Calculated properties

formula; space group; method; result
Sc2Ir2Ga3Ge; Cm; DFT (r2SCAN); "elastic modulus c11 230 GPa; elastic modulus c12 99.9 GPa; elastic modulus c13 88.8 GPa; elastic modulus c22 224 GPa; elastic modulus c23 137 GPa; elastic modulus c33 150 GPa"
Ba3GaO4F; I4/mcm; DFT (r2SCAN); "elastic modulus c11 115 GPa; elastic modulus c12 66.0 GPa; elastic modulus c13 60.3 GPa; elastic modulus c33 151 GPa; elastic modulus c44 47.7 GPa; elastic modulus c66 44.9 GPa"
YPtCuGe2; I-4m2; DFT (r2SCAN); "elastic modulus c11 184 GPa; elastic modulus c12 68.7 GPa; elastic modulus c13 109 GPa; elastic modulus c33 205 GPa; elastic modulus c44 50.9 GPa; elastic modulus c66 33.1 GPa"
Ag2MoO4; Fd-3m; DFT (r2SCAN); "elastic modulus c11 96.8 GPa; elastic modulus c12 78.4 GPa; elastic modulus c44 12.9 GPa"
Bi2MgPdO6; P21/c; DFT (r2SCAN); "elastic modulus c11 192 GPa; elastic modulus c12 70.4 GPa; elastic modulus c13 46.6 GPa; elastic modulus c22 160 GPa; elastic modulus c23 61.6 GPa; elastic modulus c33 180 GPa"
LaPd2Ga3; P6/mmm; DFT (r2SCAN); "elastic modulus c11 171 GPa; elastic modulus c12 73.4 GPa; elastic modulus c13 81.3 GPa; elastic modulus c33 208 GPa; elastic modulus c44 49.3 GPa"
Sc3In7; C2/m; DFT (r2SCAN); elastic modulus c46 -3.8 GPa
Sm3SbO3; C2/m; DFT (r2SCAN); "elastic modulus c11 153 GPa; elastic modulus c12 76.9 GPa; elastic modulus c13 62.6 GPa; elastic modulus c22 189 GPa; elastic modulus c23 75.3 GPa; elastic modulus c33 144 GPa"
SiO2; I-42d; DFT (r2SCAN); "elastic modulus c11 89.5 GPa; elastic modulus c12 -42.2 GPa; elastic modulus c13 16.3 GPa; elastic modulus c33 91.7 GPa; elastic modulus c44 23.5 GPa; elastic modulus c66 32.3 GPa"
TaPtTe5; Cmcm; r2SCAN+rVV10; "elastic modulus c44 4.4 GPa; elastic modulus c55 40.2 GPa; elastic modulus c66 9.5 GPa"
BaZn(SeO3)2; P21/c; DFT (r2SCAN); elastic modulus c46 -1.4 GPa
PtAu3; C2/m; DFT (r2SCAN); elastic modulus c46 9.5 GPa
MgVPd2; P4/mmm; DFT (r2SCAN); "elastic modulus c11 236 GPa; elastic modulus c12 36.3 GPa; elastic modulus c13 105 GPa; elastic modulus c33 181 GPa; elastic modulus c44 81.5 GPa; elastic modulus c66 39.4 GPa"
C12H24CaCl2N6O7; C2; r2SCAN+rVV10; "elastic modulus c11 37.9 GPa; elastic modulus c12 15.1 GPa; elastic modulus c13 14.4 GPa; elastic modulus c22 22.7 GPa; elastic modulus c23 16.2 GPa; elastic modulus c33 24.4 GPa"
Sc5NbZn4; P4/mmm; DFT (r2SCAN); "elastic modulus c11 134 GPa; elastic modulus c12 54.1 GPa; elastic modulus c13 72.6 GPa; elastic modulus c33 116 GPa; elastic modulus c44 77.1 GPa; elastic modulus c66 59.6 GPa"
Pt2Te3Se; C2/m; r2SCAN+rVV10; "elastic modulus c44 66.3 GPa; elastic modulus c55 40.3 GPa; elastic modulus c66 21.1 GPa; elastic modulus c15 35.9 GPa; elastic modulus c25 3.0 GPa; elastic modulus c35 28.0 GPa"
Sc8RhZn2; C2/m; DFT (r2SCAN); elastic modulus c46 1.8 GPa
Ti2Ge; P63/mmc; DFT (r2SCAN); "elastic modulus c11 257 GPa; elastic modulus c12 104 GPa; elastic modulus c13 55.9 GPa; elastic modulus c33 289 GPa; elastic modulus c44 74.6 GPa"
La3Sc2; R-3m; DFT (r2SCAN); "elastic modulus c11 61.9 GPa; elastic modulus c12 14.7 GPa; elastic modulus c13 13.2 GPa; elastic modulus c33 69.6 GPa; elastic modulus c44 20.8 GPa; elastic modulus c14 -12.1 GPa"
LaRu2B6; Immm; DFT (r2SCAN); "elastic modulus c11 370 GPa; elastic modulus c12 192 GPa; elastic modulus c13 112 GPa; elastic modulus c22 393 GPa; elastic modulus c23 161 GPa; elastic modulus c33 506 GPa"
beta-Li3TaO4; C2/c; DFT (r2SCAN); elastic modulus c46 -1.6 GPa
La6SbAs2P3; C2/m; r2SCAN+rVV10; "elastic modulus c44 67.9 GPa; elastic modulus c55 37.3 GPa; elastic modulus c66 33.7 GPa; elastic modulus c15 15.5 GPa; elastic modulus c25 -8.3 GPa; elastic modulus c35 -7.4 GPa"
Mn3O5F; C2/m; r2SCAN+U; "elastic modulus c44 79.4 GPa; elastic modulus c55 107 GPa; elastic modulus c66 71.5 GPa; elastic modulus c15 13.0 GPa; elastic modulus c25 45.2 GPa; elastic modulus c35 2.6 GPa"
TiNi5P; P4/mmm; DFT (r2SCAN); "elastic modulus c11 292 GPa; elastic modulus c12 172 GPa; elastic modulus c13 160 GPa; elastic modulus c33 293 GPa; elastic modulus c44 86.7 GPa; elastic modulus c66 102 GPa"
Ca(NH2)2; P21/c; DFT (r2SCAN); elastic modulus c46 14.4 GPa
Sr2NiPdIn4; Amm2; DFT (r2SCAN); "elastic modulus c11 94.3 GPa; elastic modulus c12 53.9 GPa; elastic modulus c13 29.2 GPa; elastic modulus c22 101 GPa; elastic modulus c23 38.0 GPa; elastic modulus c33 57.9 GPa"
La4BiSe3; I4/mmm; r2SCAN+rVV10; "elastic modulus c11 167 GPa; elastic modulus c12 17.4 GPa; elastic modulus c13 17.3 GPa; elastic modulus c33 175 GPa; elastic modulus c44 19.2 GPa; elastic modulus c66 18.9 GPa"
La4CoSi; P-1; DFT (r2SCAN); "elastic modulus c45 -3.7 GPa; elastic modulus c46 -4.2 GPa; elastic modulus c56 -0.3 GPa"
Mn2Rh9Pd; P4/mmm; DFT (r2SCAN); "elastic modulus c11 329 GPa; elastic modulus c12 179 GPa; elastic modulus c13 173 GPa; elastic modulus c33 333 GPa; elastic modulus c44 151 GPa; elastic modulus c66 161 GPa"
allabogdanite (Fe2P); Pnma; DFT (r2SCAN); "elastic modulus c11 303 GPa; elastic modulus c12 136 GPa; elastic modulus c13 133 GPa; elastic modulus c22 331 GPa; elastic modulus c23 170 GPa; elastic modulus c33 418 GPa"
NaAmW2O8; I-4; DFT (r2SCAN); elastic modulus c16 18.9 GPa
NiPdO3; Imm2; r2SCAN+U; "elastic modulus c44 23.7 GPa; elastic modulus c55 68.3 GPa; elastic modulus c66 68.3 GPa"